DFT results

With r²SCAN, we obtain for WTaZr (space group Imma) an energy above hull of 13 meV/atom, a cohesive energy of 7.26 eV/atom, a states at Fermi level of 1.14 per eV per atom, an unenhanced Sommerfeld coefficient of 8.07 mJ/(mol K²), a density of 13.08 g/cm³ and a formation energy with spin-orbit coupling of -0.056 eV/atom.